{"compound": "Cu2ZnSiSSe3", "space_group": "Cm", "system": "+1.6% biaxial strain in the (001) plane, other dimensions held", "method": "r2SCAN", "lowest optical phonon at the zone centre (negative if imaginary) [cm⁻¹]": 69.50}
{"compound": "LaO₇TaY₂", "space_group": "Cmcm, no. 63", "system": "(001) surface plane, top layer Y₂O₃, then 2 O, from the bulk band edges", "method": "HSE06", "surface ionization energy [eV]": 5.9}